Calculated properties

orthorhombic Ba2Zn4Al2SiGe (space group Amm2) (under uniaxial strain of -2.25% in the [001] direction, other dimensions fixed) was studied in HSE, where its average DOS within approximately ±0.2 eV of the Fermi level equals 0.314 states/eV per atom. orthorhombic Ti3MoCo2Si3 (space group Amm2) (+2% (001) biaxial strain, out-of-plane dimension fixed) was studied in r²SCAN, where its average DOS within approximately ±0.2 eV of the Fermi level equals 0.581 states/eV per atom, its energy relative to the unstrained structure equals 14.32 meV per atom and its average in-plane normal stress (+ tensile, − compressive) equals 8.068 GPa. Within HSE03, RuNi2Cu (space group P-6m2) is found to have an average DOS within approximately ±0.2 eV of the Fermi level of 0.685 states/eV per atom and an average Fermi velocity of 4.860 10⁵ m/s. orthorhombic C2GeSi7 (space group Imm2) was studied in rev-vdW-DF2, where its average DOS within approximately ±0.2 eV of the Fermi level equals 0.049 states/eV per atom. trigonal Pt7Ni2 (space group P-31m) (at 7.5 GPa) was studied in DFT-LDA, where its average DOS within approximately ±0.2 eV of the Fermi level equals 1.670 states/eV per atom, its spin polarization near the Fermi level equals -36.59 % and its maximum spin magnetic moment on a single atom equals 0.796 μ_B. tetragonal HgZn8 (space group I4/mmm) was studied in r²SCAN, where its average DOS within approximately ±0.2 eV of the Fermi level equals 0.306 states/eV per atom. Within SOGGA11, cubic AuIn2 (space group Fm-3m) (under uniaxial strain of +1.5% in the [110] direction, other dimensions fixed) is found to have an average DOS within approximately ±0.2 eV of the Fermi level of 0.341 states/eV per atom, an average Fermi velocity of 11.84 10⁵ m/s, an energy relative to the unstrained structure of 1.159 meV per atom and an axial stress under uniaxial loading (tensile positive) of 1.404 GPa. tetragonal SnTe3 (space group P4/mmm) was studied in r²SCAN (remark: doubtful: the k-mesh, or the interpolation on it, may be too coarse), where its average DOS within approximately ±0.2 eV of the Fermi level equals 0.466 states/eV per atom and its average Fermi velocity equals 10.27 10⁵ m/s. tetragonal Cr8Co (space group I4/mmm) (under uniaxial strain of +1.2% in the [100] direction) was studied in r²SCAN, where its average DOS within approximately ±0.2 eV of the Fermi level equals 0.781 states/eV per atom, its spin polarization near the Fermi level equals 17.20 % and its maximum spin magnetic moment on a single atom equals 1.728 μ_B. cubic NbIr3 (space group Pm-3m) (under uniaxial strain of +3% in the [110] direction, other dimensions fixed) was studied in OFR2, where its average DOS within approximately ±0.2 eV of the Fermi level equals 0.403 states/eV per atom, its average Fermi velocity equals 5.998 10⁵ m/s, its energy relative to the unstrained structure equals 24.29 meV per atom and its axial stress under uniaxial loading (tensile positive) equals 17.19 GPa. tetragonal TiNb2Ge2 (space group P4/mbm) was studied in GGA-PBEsol, where its average DOS within approximately ±0.2 eV of the Fermi level equals 0.346 states/eV per atom. tetragonal Hf2WRu (space group P4/mmm) was studied in PBEsol+SOC, where its average DOS within approximately ±0.2 eV of the Fermi level equals 0.790 states/eV per atom.